Simulation summary

Formula, Space group, Theory, Remark, Result
CoB2, Fm-3m, PBE, -, unit cell volume 100.3 Å³; number of formula units Z 4; volume per atom 8.360 Å³
Fe₃Ge₂Si, P6/mmm, r²SCAN, -, volume of the unit cell (6 atoms) 84.72 Å³; volume per atom 14.12 Å³
Ti₄NiZn, P4/mmm, PBEsol, -, cell volume V (Z = 1) 89.41 Å³; volume per atom 14.90 Å³
SrAuP, I-4m2, HISS, -, conventional cell volume (12 atoms) 278.3 Å³
PbAs, Fm-3m, PBEsol, -, unit cell volume 205.0 Å³; number of formula units Z 4; volume per atom 25.62 Å³
MgSe₂, C2/m, MS0, doubtful: it relaxed to a cell whose proportions differ from the given one's by over 8%, conventional cell volume 148.8 Å³; number of formula units Z 2
Mn₅S₄Se, R3m, PBEsol, -, unit cell volume (hexagonal axes) 641.1 Å³; number of formula units Z 3
CoFe, P2₁/m, PBEsol, -, volume of the unit cell (4 atoms) 43.56 Å³
Ti₂MnCo, Fm-3m, r²SCAN, -, cell volume 206.2 Å³; number of atoms in the cell 16; volume per atom 12.89 Å³
Sb₂SSeTe, R3m, PBE+D3(BJ), -, "volume of the conventional unit cell (hexagonal axes, 15 atoms) 402.3 Å³"
Cu₃PdSbSe₅, P2₁2₁2₁, r2SCAN+rVV10, -, volume of the unit cell (Z = 4) 854.8 Å³
PdS, P6₃/mmc, PBE, -, unit cell volume 65.91 Å³; number of formula units Z 2
Sr₂TaMoO₆, I4/m, r2SCAN+rVV10, -, unit cell volume (20 atoms) 258.0 Å³; volume per atom 12.90 Å³
Sr₂PbTiO₆, P4/mmm, SevenNet-0 (machine-learned potential), -, unit cell volume 139.6 Å³; number of formula units Z 1
AgSiF₆, P-1, MACE-MPA-0 (machine-learned potential), -, unit-cell volume 109.0 Å³; number of atoms in the cell 8; volume per atom 13.63 Å³
ZrNb, P4/nmm, HSE06, -, volume of the unit cell (Z = 2) 82.11 Å³; volume per atom 20.53 Å³
ZrCd₂, Fd-3m, PET-OMat-S (machine-learned potential), -, unit-cell volume (24 atoms) 520.2 Å³
Fe3IrPt6, P21/m, r²SCAN, -, volume of the unit cell (20 atoms) 289.2 Å³; volume per atom 14.46 Å³
Ag₄Sb₃Te₈, C2/m, r2SCAN+rVV10, -, unit cell volume (Z = 2) 847.5 Å³; volume per atom 28.25 Å³
CsCdP, P6₃/mmc, HSE06, -, unit cell volume 198.0 Å³; number of atoms in the cell 6; volume per atom 33.00 Å³
AgSCO₃F₃, R-3, SevenNet-0+D3(BJ) (machine-learned potential), -, volume of the unit cell (hexagonal axes) 775.3 Å³; number of atoms in the cell 54
InSn₂, I4/mmm, OFR2, -, conventional cell volume 157.1 Å³; number of atoms in the cell 6
ZnSiO₃, Amm2, vdW-DF-cx, -, unit cell volume (Z = 2) 129.1 Å³
Li₄CoFe₃O₈, P-4m2, r2SCAN+U, -, unit cell volume 141.3 Å³; number of formula units Z 1; volume per atom 8.830 Å³
CoPd, R-3m, MACE-MPA-0 (machine-learned potential), -, "unit-cell volume (hexagonal axes, 12 atoms) 160.2 Å³"
La2S2HF, Ama2, PBEsol, -, unit-cell volume 872.9 Å³; number of atoms in the cell 48
InN, P-6m2, LDA, -, cell volume V (4 atoms) 61.22 Å³; volume per atom 15.30 Å³
YGaO₂, R-3m, r2SCAN+rVV10, -, unit-cell volume (hexagonal axes) 367.0 Å³; number of atoms in the cell 24; volume per atom 15.29 Å³
monoclinic Li₂CO₃, -, r²SCAN, -, unit cell volume (Z = 4) 231.1 Å³; volume per atom 9.630 Å³
ZrAuGe, Pnma, r²SCAN, -, unit cell volume 218.5 Å³; number of formula units Z 4; volume per atom 18.21 Å³
TbBiTe3, R-3m, r2SCAN+rVV10, -, "volume of the unit cell (hexagonal axes, 30 atoms) 1048 Å³"
LaInTe₂, R3m, mBEEF, -, cell volume V (hexagonal axes) 467.3 Å³; number of formula units Z 3